First-principles data

InGaSe3 [Cc] was studied in r2SCAN+rVV10, where its conduction-band effective mass equals 0.17 m₀.

Within r2SCAN meta-GGA, Fe2Ni5 [C2/c] is found to have a ħω_p of 5.60 eV, a vF,rms of 3.83 ×10⁵ m/s, an interconnect figure of merit ρλ of 11.2 ×10⁻¹⁶ Ω m², a minimum plasma frequency of 5.25 eV, a largest intraband plasma frequency of 5.80 eV and a resistivity–mean free path product along the best axis of 10.4 ×10⁻¹⁶ Ω m².

ordered V3In0.5Ga0.5 [Pm-3] was studied in r2SCAN meta-GGA, where its absolute value of eQV_zz/h at the indium nucleus equals 23.2 MHz, its position of the highest-frequency peak in the indium NQR spectrum equals 3.87 MHz, its Vzz at the Ga nucleus equals 1.09 ×10²¹ V/m², its gallium electric field gradient (EFG) asymmetry parameter equals 0.00, its absolute value of eQV_zz/h at the gallium nucleus equals 4.49 MHz and its position of the highest-frequency peak in the gallium NQR spectrum equals 2.24 MHz.

Within DFT (PBEsol), W5Cr [P4/mmm] is found to have a lowest zone-centre optic mode frequency (negative when imaginary) of 88.44 cm⁻¹.

Within r2SCAN + SOC, TlCuCrS3 [P21/m] is found to have a spin magnetization μ₀M of 0.22 T.

Ba6PdPt2Ag [R3] was studied in r2SCAN meta-GGA, where its density of states at the Fermi level with spin-orbit coupling equals 0.63 per eV per atom.

C6H4Cu2N2S2 [Ama2] was studied in r2SCAN and r2SCAN+rVV10, where its highest infrared-active longitudinal optical mode frequency equals 3214 cm⁻¹.

InSiS3 [C2/m] was studied in r2SCAN+rVV10, where its layer thickness between outermost atomic planes equals 8.55 angstrom, its bulk interlayer spacing equals 10.34 angstrom and its d_min (interlayer, atom to atom) equals 3.60 angstrom.

Within r2SCAN meta-GGA, TiRhPtZn [I-4m2] is found to have a second-order elastic constant C11 of 281 GPa, a second-order elastic constant C12 of 173 GPa, a second-order elastic constant C13 of 178 GPa, a second-order elastic constant C33 of 284 GPa, a second-order elastic constant C44 of 108 GPa and a second-order elastic constant C66 of 144 GPa.

A substitutional Mg impurity at the Na site in burpalite (Na2CaZrSi2O7F2) (Wyckoff site 4e at 0.11, 0.07, 0.12, growth conditions giving the lowest defect formation energy) was studied in r2SCAN with HSE06 band edges, where its ΔEf(q = +1) with the Fermi energy at the VBM equals -4.16 eV, its ΔEf(q = 0) with the Fermi energy at the VBM equals 1.75 eV and its ΔEf(q = -1) with the Fermi energy at the VBM equals 9.44 eV.

Within r2SCAN meta-GGA, the (001) surface of CaMgIn [Pnma] (17.5 Å film) is found to have a surface energy σ of 0.84 J/m^2.

Within r2SCAN meta-GGA, Hf2N2S [P-3m1] is found to have a heat capacity per unit mass at constant volume and 298 K of 0.234 J/g·K.

Within r2SCAN+rVV10, Bi4SbS7 [Cm] is found to have a ħω_p of 2.63 eV, a vF,rms of 4.66 ×10⁵ m/s, an interconnect figure of merit ρλ of 36.4 ×10⁻¹⁶ Ω m², a minimum plasma frequency of 1.18 eV, a largest intraband plasma frequency of 3.58 eV and a resistivity–mean free path product along the best axis of 22.9 ×10⁻¹⁶ Ω m².

Within r2SCAN meta-GGA, Cs2Au2Cd3 [C2/m] is found to have a perceptual lightness L* of 79, an a* (CIELAB colour) of 3, a b* of 0.00 and a chroma (C*ab) of 3.

Within DFT-LDA, the (100) surface of CaNiCN [P4/nmm] (film 10.3 angstroms in thickness) is found to have a D(E) averaged from about 0.2 eV below to about 0.2 eV above EF of 0.425 states/eV per atom.

Within r2SCAN and PBEsol+U, AgCrSnS4 [Imma] is found to have a highest infrared-active longitudinal optical mode frequency of 366 cm⁻¹.

Within r2SCAN+rVV10, K2LiInAs2 [Cmce] is found to have a VB1–VB2 splitting of 0.03 eV.

Within HSE06 hybrid DFT, Pb7Bi4Te11Se2 [P-1] is found to have a calculated min. direct gap of 1.14 eV.

Within r2SCAN+rVV10 with HSE06 band edges, P-3m1 CaMg2As2(0001) on Pm-3m SrTiO3(110) is found to have a VBO (film relative to the substrate) of 3.01 eV and a CBO (film relative to the substrate) of 1.51 eV.

Within r2SCAN meta-GGA, the (010) surface of NiCu2Sn4 [C2/m] (film 8.2 angstroms in thickness) (remark: doubtful) is found to have a D(E) averaged from about 0.2 eV below to about 0.2 eV above EF of 0.475 states/eV per atom.

Na2CaHfH8 [I-4] was studied in r2SCAN meta-GGA, where its Vzz at the Ca nucleus equals -0.42 ×10²¹ V/m², its calcium electric field gradient (EFG) asymmetry parameter equals 0.00, its absolute value of eQV_zz/h at the calcium nucleus equals 0.418 MHz, its position of the highest-frequency peak in the calcium NQR spectrum equals 0.090 MHz, its Vzz at the Hf nucleus equals -19.0 ×10²¹ V/m² and its hafnium electric field gradient (EFG) asymmetry parameter equals 0.00.

Within r2SCAN meta-GGA, Sr2HfPt4Ga3 [P-4m2] is found to have a wavelength at the reflectance minimum of 550 nm and a reflectance R(λ_dip) of 43 %.

Within r2SCAN meta-GGA, marcasite-type RuTe2 [Pnnm] (temp. 300 K) is found to have a κL ∥ a (within one 100 nm grain) of 12 W/m·K, an intragranular κ_lat along the b axis (grain size 100 nm) of 11 W/m·K and a lattice thermal conductivity κL of an individual 100 nm crystallite along the c axis of 14 W/m·K.

Within r2SCAN+rVV10, CdIBr [P3m1] is found to have a Vzz at the Cd nucleus of 0.66 ×10²¹ V/m², a cadmium electric field gradient (EFG) asymmetry parameter of 0.00, a Vzz at the I nucleus of 1.29 ×10²¹ V/m², an iodine electric field gradient (EFG) asymmetry parameter of 0.00, an absolute value of eQV_zz/h at the iodine nucleus of 21.4 MHz and a position of the highest-frequency peak in the iodine NQR spectrum of 6.42 MHz.

Within r2SCAN + SOC, negative charge carriers (e⁻) in SrGeOSe2 [P212121] is found to have a largest ratio of power factor to scattering time at 600 K of 11 ×10¹⁰ W/(m K² s).

Within r2SCAN meta-GGA, TbRh3Be2 [P6/mmm] is found to have a shear modulus G of 71 GPa and a Young modulus of 186 GPa.

A substitutional Si impurity at the Ga site neighboring a substitutional Sn impurity at the Ga site in InGaZnO4 [P2/m] (chemically ordered alloy) was studied in r2SCAN meta-GGA, where its relative energy of the most stable configuration found at 4.51 Å separation (q = +2, closest pair set to zero) equals -0.08 eV and its relative energy of the most stable configuration found at 4.61 Å separation (q = +2, closest pair set to zero) equals -0.06 eV.

Within r2SCAN meta-GGA, Rb6MgO4 [P63mc] is found to have a me* in the ab plane of 0.53 m₀ and an electron effective mass along the c axis of 0.54 m₀.

MgCd2Sn2Se5 [R-3m] (20% unlike-species pairs, R-3m ordering) was studied in DFT (PBEsol), where its mean atomic volume equals 23.5 A^3/atom.

Within r2SCAN+rVV10, ordered Zr0.5Ti0.5Te2 [P2/m] is found to have an absolute value of eQV_zz/h at the titanium nucleus of 14.5 MHz and a position of the highest-frequency peak in the titanium NQR spectrum of 3.12 MHz.

Within HSE06 hybrid DFT, WHfSi2 [P21/m] is found to have a calculated bandgap energy of 0.00 eV.

Within r2SCAN meta-GGA, LaPt2Sb2 [P21/m] is found to have a second-order elastic constant C11 of 149 GPa, a second-order elastic constant C12 of 98.4 GPa, a second-order elastic constant C13 of 99.5 GPa, a second-order elastic constant C22 of 149 GPa, a second-order elastic constant C23 of 92.9 GPa and a second-order elastic constant C33 of 153 GPa.